First-principles data

FeNiPt2 in P4/mmm was studied in r2SCAN meta-GGA, where its unit-cell volume equals 54.12 Å³ and its number of atoms in the cell equals 4.
Within PET-OMat-S (machine-learned potential), Cu2In2Bi in P3m1 is found to have a cell volume V (10 atoms) of 218.5 Å³.
Within DFT (PBEsol), dipotassium disulfide in P-62m is found to have a cell volume of 354.8 Å³, a number of atoms in the cell of 12 and a volume per atom of 29.57 Å³.
β-Y2Si2O7 in C2/m was studied in MACE-MPA-0 (machine-learned potential), where its conventional cell volume equals 296.0 Å³ and its number of atoms in the cell equals 22.
FeB-type titanium monoboride was studied in CHGNet 0.3.0 (machine-learned potential), where its volume of the unit cell (Z = 4) equals 85.78 Å³ and its volume per atom equals 10.72 Å³.
Ti2NiAg in Fm-3m was studied in OFR2, where its unit cell volume equals 240.5 Å³ and its number of formula units Z equals 4.
Within MACE-MPA-0 (machine-learned potential), AgAl in P-6m2 is found to have a volume of the conventional unit cell of 33.75 Å³, a number of formula units Z of 1 and a volume per atom of 16.87 Å³.
Within MACE-MPA-0 (machine-learned potential), MgHg3O4 in P3m1 is found to have a unit-cell volume of 134.4 Å³ and a number of atoms in the cell of 8.